## triclinic Al₃AsB₃N₃P₂ (P1, #1)
GGA-PBEsol results
unit-cell volume (Z = 2): 283.2 Å³

## orthorhombic F₂LiO₄Sb₃ (Amm2, #38)
PBEsol+D3 results
unit-cell volume: 300.8 Å³
number of atoms in the cell: 20

## L21 Co₂FeGe
GGA-PBE results
unit-cell volume (Z = 4): 188.8 Å³
volume per atom: 11.80 Å³

## tetragonal BeGa₂S₄ (P4̄2m, #111)
HSEsol results
unit-cell volume (7 atoms): 129.6 Å³
volume per atom: 18.52 Å³

## A15 SbV₃ (Pm3̄n, #223)
HISS results
unit-cell volume (Z = 2): 114.3 Å³
volume per atom: 14.29 Å³

## V5Zn2Al (I4/mmm)
BEEF-vdW results
unit-cell volume: 221.7 Å³
number of formula units Z: 2

## rhombohedral AgMgSr₂ (R3m, #160)
GGA-PBEsol results
unit-cell volume (hexagonal axes, 12 atoms): 444.8 Å³
volume per atom: 37.06 Å³

## ScAu2 (I4/mmm)
GGA-PBE results
unit-cell volume (Z = 2): 112.3 Å³

## rhombohedral Cs₄MgP₂ (R3̄m, #166)
GGA-PBEsol results
unit-cell volume (hexagonal axes, Z = 3): 924.0 Å³

## Pd7In5 (Immm)
r²SCAN results
unit-cell volume: 408.5 Å³
number of formula units Z: 2

## MgCd2HgS4 (P3m1)
DFT-LDA results
unit-cell volume: 188.1 Å³
number of atoms in the cell: 8

## orthorhombic B₄OsRe (Pmma, #51)
r²SCAN results
unit-cell volume (12 atoms): 108.2 Å³

## beta-I₂Zr
rev-vdW-DF2 results
unit-cell volume (Z = 4): 381.1 Å³

## Ca3Mg6Ge2Si3 (P63/m)
r²SCAN results
unit-cell volume: 611.2 Å³
number of atoms in the cell: 28

## cubic Co₂MgTa (Fm3̄m, #225)
r²SCAN results
unit-cell volume: 219.8 Å³
number of formula units Z: 4
volume per atom: 13.74 Å³

## C10H14B2Cl4N2O4Pt (P-1)
r²SCAN+rVV10 results
unit-cell volume (Z = 1): 411.1 Å³
volume per atom: 11.11 Å³

## orthorhombic Ni₆Y₃Zn₅ (Immm, #71)
r²SCANh results
unit-cell volume (Z = 2): 434.3 Å³

## orthorhombic I₃KO₁₃V₂ (Ima2, #46)
r²SCAN+rVV10 results
unit-cell volume: 1106 Å³
number of atoms in the cell: 76
volume per atom: 14.55 Å³

## orthorhombic O₁₀Ti₂V₃ (Pmn2₁, #31)
HSEsol results
unit-cell volume (30 atoms): 293.1 Å³

## zincblende CSn
PBE+D3(BJ) results
unit-cell volume (Z = 4): 131.9 Å³

## hexagonal AgK₅S₃ (P6̄2m, #189)
PET-MAD-S 1.6 (machine-learned potential) results
unit-cell volume (9 atoms): 294.2 Å³

## ilmenite-type CoMnO₃
DFT-LDA results
unit-cell volume (hexagonal axes): 263.1 Å³
number of formula units Z: 6

## monoclinic HINa₂O (C2/c, #15)
GGA-PBE results
unit-cell volume (Z = 8): 1012 Å³

## TiNi4Al3 (I4/mmm)
MACE-MPA-0 (machine-learned potential) results
unit-cell volume (16 atoms): 198.6 Å³

## tetragonal BiCaSbZn (I4/mmm, #139)
DFT-LDA results
unit-cell volume: 394.5 Å³
number of atoms in the cell: 16

## trigonal Al₃NiPt (P3m1, #156)
GGA-PBE results
unit-cell volume: 75.71 Å³
number of formula units Z: 1
volume per atom: 15.14 Å³

## orthorhombic FOSb (Ama2, #40)
r²SCAN+D4 results
unit-cell volume: 198.7 Å³
number of formula units Z: 4

## orthorhombic Ir₃Ru (Fmmm, #69)
HSE results
unit-cell volume (16 atoms): 220.4 Å³

## orthorhombic AlCsPbSe₃ (Cmcm, #63)
r²SCAN+rVV10 results
unit-cell volume: 784.3 Å³
number of formula units Z: 4
volume per atom: 32.68 Å³

## rhombohedral Au₂Pd₂SbSn (R3m, #160)
GGA-PBEsol results
unit-cell volume (hexagonal axes): 368.5 Å³
number of formula units Z: 3

## tetragonal BaFMnSb (P4/nmm, #129)
r²SCAN results
unit-cell volume (Z = 2): 197.4 Å³

## orthorhombic TaW (Cmmm, #65)
GGA-PBEsol results
unit-cell volume: 66.08 Å³
number of atoms in the cell: 4